DFT results

* trigonal CoAg (P3m1): DFT-PBEsol unit-cell volume 54.64 Å³, number of atoms in the cell 4
* rhombohedral La2CrFeO6 (R-3): DFT-PBEsol (remark: doubtful) conventional cell volume (hexagonal axes) 328.3 Å³, number of atoms in the cell 30, volume per atom 10.94 Å³